{"formula": "monoclinic CuGeSiP3", "sg": "Cm", "case": "valence-band holes", "xc": "r2SCAN with spin–orbit coupling", "remark": "The undoped crystal's own electrons and holes change the coefficient by 10 μV/K or more up to 10²⁰ per cm³ at 300 K, up to 10²⁰ at 600 K and up to 10²⁰ at 900 K, and the second set's often at heavier doping and lower temperature too. Those values, of which some even have their sign reversed, hang on the overlap, and on giving electrons and holes the same relaxation time. r2SCAN can close a real gap. HSE06 gives these bands a gap of 0.37 eV", "S (300 K, doping 1e+18 cm⁻³) [μV K⁻¹]": -12, "S (300 K, doping 1e+19 cm⁻³) [μV K⁻¹]": 0, "S (300 K, doping 1e+20 cm⁻³) [μV K⁻¹]": 76, "S (300 K, doping 1e+21 cm⁻³) [μV K⁻¹]": 18}
{"formula": "orthorhombic YMg4Cu intermetallic", "sg": "Cmmm", "case": "(010) surface, top layer 2 Mg, then 3 Mg", "xc": "DFT (r2SCAN)", "outward relaxation of surface Mg atoms relative to the slab center [Å]": -0.07}